ErGa3 (No. 221) / DFT (r2SCAN) / superconducting critical temperature T_c at μ* = 0.10 without 4f magnetic moments 4.4 K / superconducting critical temperature T_c at μ* = 0.16 without 4f magnetic moments 2.2 K